IrLi3Na2O6 (space group C2/m) / r2SCAN / site-projected magnetic moment of Ir 0.80 μB
VNa3OS3 (space group Cmc2_1) / r2SCAN / C11 60.5 GPa / C12 17.7 GPa / C13 19.0 GPa / C22 53.2 GPa / C23 17.0 GPa / C33 51.3 GPa
Ga2Pd2Ba3 (space group Immm) / r2SCAN / density of states at the Fermi level 0.49 per eV per atom
Cu2CdSnTe2Se2 (space group Fmm2) / GW (G0W0 from HSE06) / VBM quasiparticle weight Z 0.73 / quasi-particle pole strength at the conduction band bottom 0.76
Al3PdRh2Hf3 (space group P31m), neutral Hf_Al center, cell size N_atoms = 27 / r2SCAN / average outward displacement of the defect's nearest neighbors 0.097 Å / maximum host-atom displacement 0.299 Å
RuYSi3 (space group I4mm) / isotropic Eliashberg theory in PBEsol / superconducting transition temperature from isotropic Eliashberg theory 2.0 K
AlYTeO6 (space group P-31c), V_Te center / r²SCAN with HSE06 band edges / zero-phonon transition energy for hole capture by the q = -2 defect 3.03 eV / reorganization energy for hole capture by the q = -2 defect 1.01 eV / peak photon energy emitted if hole capture by the -2 charge state is radiative 2.02 eV / luminescence band width at 300 K for capture of a hole by the defect with charge -2 0.61 eV
Sn3CsSiB7N7F11 (space group P1) / HSEsol / formation energy from the elements -2.09 eV/atom